Computed values

Crystal & Symmetry & Method & Percent change in lattice parameter a per 1% change in volume & Percent change in lattice parameter b per 1% change in volume & Percentage change in lattice constant c for a volume change of 1% \\
\hline
KCr₃O₈ (potassium chromium oxide) & C2/m & r2SCAN+U & 0.48 & 0.02 & 0.47 \\
GaAl4Sb5 & Imm2 & r2SCAN+rVV10 & 0.34 & 0.34 & 0.32 \\